1. half-Heusler LiAuSb: PET-MAD-S 1.6 (machine-learned potential) volume of the conventional unit cell (Z = 4) 258.7 Å³
2. tetragonal RuCu₃Ga₅ (I4̄m2, tetragonal): DFT-PBEsol unit cell volume 276.5 Å³, number of formula units Z 2
3. tetragonal LiAgSc₂Te₄ (I4̄, tetragonal): DFT-PBEsol unit cell volume (Z = 2) 521.7 Å³, volume per atom 32.61 Å³
4. Ruddlesden-Popper Sr2TiO4 (I4/mmm): r2SCANh unit cell volume (14 atoms) 189.0 Å³
5. rhombohedral Sn₃Ge₂C₉ (R3m, rhombohedral): PET-OMat-S (machine-learned potential) cell volume V (hexagonal axes) 510.1 Å³, number of formula units Z 3
6. orthorhombic TaAuZn₂ (Cmmm, orthorhombic): BEEF-vdW cell volume (8 atoms) 131.9 Å³
7. hexagonal SrY₃ (P6̄m2, hexagonal): DFT (r2SCAN) volume of the unit cell (4 atoms) 149.4 Å³
8. monoclinic BiMgVO₅ (P2₁/c, monoclinic): r2SCAN+rVV10 cell volume (Z = 4) 438.4 Å³, volume per atom 13.70 Å³
9. CdZn3O4 (P-4m2): r2SCAN+D4 unit-cell volume (8 atoms) 101.4 Å³
10. Li9Ge4 (P63/mmc): DFT-PBE unit cell volume 412.3 Å³, number of formula units Z 2
11. cubic perovskite barium zirconate: optB88-vdW unit cell volume (Z = 1) 75.34 Å³
12. tetragonal Hf₂AgCd (P4mm, tetragonal): SCAN unit cell volume 79.70 Å³, number of formula units Z 1